DFT results

| Compound | Symmetry | Case | Theory | Result | experiment |
|---|---|---|---|---|---|
| ZnSnTe2 | #160 | nanosheet, 3-layer slab | PBE+D3(BJ) | cleavage energy 0.48 J/m2 | - |
| CsHBr2 | #71 | - | r2SCAN+rVV10 | formation energy -1.17 eV/atom | - |
| Ni3Pd2PtSi3 | #38 | - | DFT (PBE) | volume 12.8 Å³/atom | - |
| Be4ZnS5 | #44 | temperature: 900, bands: hse06, carriers: holes, doping: 19 | strained cells' stresses (r2SCAN) | longitudinal modulus, as AMSET was given it 174 GPa | - |
| B3 BeS | - | - | DFT (PBEsol) | density 2.405 g/cm³; mean distance to the nearest neighbour 2.096 Å; lattice constant a 4.841 Å; mean distance from the S site to its 4 nearest neighbours 2.096 Å | density = 2.36 g/cm³ (ZnS type), a = 4.86 Å (sphalerite, powder) |
| Ni2Cs3O5 | #12 | - | r2SCAN+U | magnetic moment 0.00 μB/atom | - |
| Ni2NbNaSb2 | #122 | - | HSE06 hybrid DFT | calculated band gap 0.64 eV | - |
| Al3AuIr2Th3 | #189 | nonmagnetic calculation | r2SCAN meta-GGA | calculated band gap 0.00 eV | - |